First-principles data

According to DFT-PBEsol, PtPd8Fe2 [C2/m] has a conventional cell volume of 311.9 Å³ and a number of atoms in the cell of 22.

According to SevenNet-l3i5 (machine-learned potential), Nb2ZrPb3O9 [Pm] has a conventional cell volume of 215.3 Å³, a number of atoms in the cell of 15 and a volume per atom of 14.36 Å³.

According to DFT-r2SCAN, Hf4Nb2N5 [R-3m] has a unit-cell volume (hexagonal axes) of 402.6 Å³, a number of atoms in the cell of 33 and a volume per atom of 12.20 Å³.

According to HSEsol, LuLi3O3 [C2/c] has a unit cell volume of 549.9 Å³ and a number of atoms in the cell of 56.

At the DFT-PBEsol level, Co3FeGe [Cmcm] shows a volume of the conventional unit cell (Z = 4) of 221.2 Å³.

At the DFT (LDA) level, Sn3C2 [Imm2] shows a unit cell volume (Z = 4) of 358.8 Å³.

According to DFT-PBE, Sr2HfZrO6 [I4/m] has a unit cell volume of 281.6 Å³, a number of atoms in the cell of 20 and a volume per atom of 14.08 Å³.

According to WC, AuAgLa2 [R-3m] has a unit cell volume (hexagonal axes, 12 atoms) of 352.7 Å³.

At the DFT-HSE06 level, Al2CuSc3 [P4/mmm] shows a unit cell volume (Z = 1) of 112.5 Å³ and a volume per atom of 18.74 Å³.

At the SCAN+rVV10 level, WTaSSe3 [P-3m1] shows a unit-cell volume of 248.5 Å³ and a number of formula units Z of 2.

At the DFT-PBE level, ZnCdSSe [P3m1] shows a unit cell volume of 296.0 Å³ and a number of formula units Z of 3.

At the DFT-PBEsol level, MoNbN2 [P63/mmc] shows a conventional cell volume of 81.63 Å³, a number of formula units Z of 2 and a volume per atom of 10.20 Å³.

At the DFT-PBEsol level, YCN2F [Cmcm] shows a unit cell volume (20 atoms) of 230.6 Å³.

According to DFT (LDA), phase III KNO3 has a conventional cell volume (hexagonal axes) of 198.9 Å³ and a number of formula units Z of 3.

According to DFT-HSE06, In3Al4P4Sb3 [R3m] has a unit cell volume (hexagonal axes) of 1098 Å³, a number of atoms in the cell of 42 and a volume per atom of 26.15 Å³.

According to PET-MAD-S 1.6 (machine-learned potential), V2S5 [I4/mmm] has a volume of the unit cell of 402.2 Å³, a number of formula units Z of 2 and a volume per atom of 28.73 Å³.

At the DFT-r2SCAN level, S6O17 [P1] shows a unit-cell volume (Z = 2) of 661.9 Å³.

According to EAM (force field), AuAg3 [Cmcm] has a unit cell volume of 271.5 Å³, a number of atoms in the cell of 16 and a volume per atom of 16.97 Å³.

At the DFT-r2SCAN level, GaNiV2 [F-43m] shows a volume of the unit cell of 210.6 Å³ and a number of atoms in the cell of 16.

At the DFT-r2SCAN level, Pd7Eu4Ge6 [Im-3m] shows a cell volume (Z = 2) of 662.7 Å³.

According to DFT-r2SCAN, MgSe [P63/mmc] has a unit cell volume (8 atoms) of 163.3 Å³.

According to r²SCAN+rVV10, MoCu2I2Cl3 [Amm2] has a conventional cell volume of 825.0 Å³ and a number of formula units Z of 4.

According to AM05, A15 V3Ge [Pm-3n] has a cell volume (8 atoms) of 103.9 Å³.

At the MACE-MPA-0+D3(BJ) (machine-learned potential) level, Li2Na2Se3O [P3m1] shows a volume of the unit cell of 151.8 Å³, a number of formula units Z of 1 and a volume per atom of 18.98 Å³.

At the MACE-MPA-0 (machine-learned potential) level, Zr4GaCo [I422] shows a cell volume V of 232.8 Å³ and a number of atoms in the cell of 12.

According to DFT-r2SCAN, P4S [Amm2] has a unit cell volume (Z = 2) of 249.0 Å³.

At the DFT-PBE level, CdH2 [Fm-3m] shows a conventional cell volume (12 atoms) of 132.3 Å³.

According to DFT-r2SCAN, Pd4Rh2Co3 [Cmcm] has a unit-cell volume (36 atoms) of 490.0 Å³ and a volume per atom of 13.61 Å³.

At the DFT-r2SCAN level, double perovskite Ba2MnMoO6 [Fm-3m] shows a volume of the conventional unit cell of 548.0 Å³ and a number of formula units Z of 4.

At the GFN1-xTB (tight binding) level, InP [P-6m2] shows a unit cell volume (Z = 1) of 41.62 Å³.

At the HISS level, NiAg2GeSe4 [Pmn21] (remark: doubtful: it relaxed to a cell whose proportions differ from the given one's by over 8%) shows a volume of the conventional unit cell (Z = 2) of 380.0 Å³.

According to r²SCAN+rVV10, Hf5Si3 [P63/mcm] has a unit-cell volume of 291.0 Å³ and a number of formula units Z of 2.